Calculated properties

Ba3MnSb2O6 (space group P-3m1) / HLE17 (remark: other calculations of this phase find no net moment) / net magnetisation 4.42 μB per formula unit
WAs2Te2 (space group P3m1, No. 156) / r2SCAN+rVV10 / net magnetisation 0.00 μB per formula unit
CdRbFr2F5 (space group P4/mmm, No. 123) / DFT (r2SCAN) / net magnetisation 0.00 μB per formula unit
Mo2HfO8 (space group Pmn21, No. 31) / r2SCAN+rVV10 / net magnetisation 0.00 μB per formula unit
Cr2HF (space group P-4m2, No. 115) / DFT (PBEsol) (remark: not the ground state) / net magnetisation 5.47 μB per formula unit
CrTiC2 (space group R-3m, No. 166) / DFT (PBEsol) / net magnetisation 0.00 μB per formula unit
Mo3Zn2O8 (space group R3m, No. 160) / r2SCAN+D4 / net magnetisation 0.00 μB per formula unit
CrNaSe2 (space group R-3m, No. 166) / PBEsol+SOC / net magnetisation 3.0 μB per formula unit
Ni6FeOs (space group C2/m, No. 12) / DFT (r2SCAN) (remark: another spin order may be lower) / net magnetisation 7.44 μB per formula unit
Fe2CoB (space group I-4) / DFT (PBE) / net magnetisation 5.3 μB per formula unit
InCu2BSe4 (space group I-4, No. 82) / r2SCANh / net magnetisation 0.00 μB per formula unit
CaO3(BrO3) (space group P21/m) / DFT (r2SCAN) / net magnetisation 0.00 μB per formula unit
Pt3Fe5 (space group Cmmm, No. 65) / DFT (PBE) / net magnetisation 15.00 μB per formula unit
SnNaSb (space group P63mc, No. 186) / r2SCAN+rVV10 / net magnetisation 0.00 μB per formula unit
SnZnSb2 (space group P-42c, No. 112) / r2SCAN+rVV10 / net magnetisation 0.00 μB per formula unit
Zr7Sn (space group P4/mmm) / DFT (LDA) / net magnetisation 0.00 μB per formula unit